First-principles data

Q: What does DFT (r2SCAN) give for a (100)-oriented tetragonal La2ZnAl surface in No. 123 (outermost layer a half-occupied layer of ZnAl, subsurface 2 La)?
A: The surface energy is 1.1 J m⁻².

Q: What does r²SCAN+rVV10 give for the (101) surface of POBr2F in Pnma?
A: The surface energy is 0.1 J m⁻².

Q: What does DFT (r2SCAN) give for a (010)-oriented orthorhombic ordered Ba0.75Sr0.25O surface in No. 38?
A: The surface energy is 0.6 J m⁻².

Task: estimate the DFT (r2SCAN) result for the (31-2) surface of Pd4AuB in C2/m.
Answer: surface energy 1.4 J m⁻²

Q: What does WC give for a (110)-oriented monoclinic Cs2TaF2Br4 surface in No. 12 (film thickness 12.2 Å) (remark: doubtful: it includes the strain energy of another functional's geometry)?
A: The surface energy is 0.1 J m⁻².

Task: estimate the DFT (r2SCAN) result for a (111)-oriented cubic VIrSi surface in No. 216 (remark: may be polar).
Answer: surface energy 2.2 J m⁻²

Task: estimate the DFT (r2SCAN) result for a (10-11)-oriented trigonal CoCuAl3 surface in No. 156 (treated as non-magnetic).
Answer: surface energy 1.8 J m⁻²

Q: What does DFT (r2SCAN) give for a (001)-oriented monoclinic TlMg5Cd2InSe8 surface in No. 10?
A: The surface energy is 0.2 J m⁻².

Task: estimate the DFT (r2SCAN) result for a (11-20)-oriented trigonal ZnBi2O6 surface in No. 162 (film thickness 8.2 Å).
Answer: surface energy 1.0 J m⁻²

Task: estimate the DFT (r2SCAN) result for a (201)-oriented orthorhombic Nb5MoBiSb surface in No. 25.
Answer: surface energy 2.0 J m⁻²

Task: estimate the optB88-vdW result for a (110)-oriented tetragonal Ti5NbCo4 surface in No. 123 (film thickness 4.2 Å) (remark: doubtful: it includes the strain energy of another functional's geometry).
Answer: surface energy 2.1 J m⁻²

Task: estimate the r²SCAN+rVV10 result for a (02-21)-oriented rhombohedral Cu2FeSn3S8 surface in No. 166 (treated as non-magnetic) (remark: may be polar).
Answer: surface energy 0.7 J m⁻²

Q: What does DFT (r2SCAN) give for a (21-30)-oriented hexagonal BaAg3Cd2 surface in No. 191?
A: The surface energy is 0.7 J m⁻².

Task: estimate the DFT (r2SCAN) result for a (21-30)-oriented hexagonal ScMnSi surface in No. 189.
Answer: surface energy 1.8 J m⁻²

Q: What does DFT (r2SCAN) give for a (001)-oriented monoclinic AgBi5S8 surface in No. 12 (remark: may be polar)?
A: The surface energy is 0.3 J m⁻².

Q: What does DFT (r2SCAN) give for a (100)-oriented cubic CrTi3N4 surface in No. 221?
A: The surface energy is 1.4 J m⁻².

Task: estimate the DFT (r2SCAN) result for a (11-21)-oriented hexagonal LuNi2Al3 surface in No. 191 (treated as non-magnetic).
Answer: surface energy 1.8 J m⁻²

Task: estimate the DFT (PBEsol) result for the (010) surface of PdIn2 in Fddd (7.4 Å film).
Answer: surface energy 0.9 J m⁻²

Q: What does r²SCAN+rVV10 give for a (10-12)-oriented hexagonal TlAgCd2Te3 surface in No. 194?
A: The surface energy is 0.3 J m⁻².

Q: What does r²SCAN+U+rVV10 give for the (110) surface of FeTiSbO6 in P42nm?
A: The surface energy is 1.2 J m⁻².

Q: What does optB88-vdW give for a (110)-oriented tetragonal CuAsO4 surface in No. 109 (film thickness 9.0 Å)?
A: The surface energy is 0.7 J m⁻².

Q: What does DFT (r2SCAN) give for a (0001)-oriented hexagonal TaSi2 surface (outermost layer TaSi2, subsurface TaSi2)?
A: The surface energy is 2.5 J m⁻².

Q: What does DFT (r2SCAN) give for the (221) surface of LaMg4Ag2 in P42/mnm?
A: The surface energy is 0.9 J m⁻².

Task: estimate the DFT (r2SCAN) result for a (2-1-12)-oriented trigonal Mg3Si2Te6 surface in No. 163.
Answer: surface energy 0.4 J m⁻²